{"compound": "tetragonal MoNb8", "space_group": "I4/mmm", "method": "DFT (r2SCAN)", "shear modulus G [GPa]": 16.1, "tensile modulus [GPa]": 47.0, "Poisson's ratio ν": 0.46, "volumetric mass density [g/cc]": 8.73, "bulk modulus [GPa]": 182, "A^U": 20}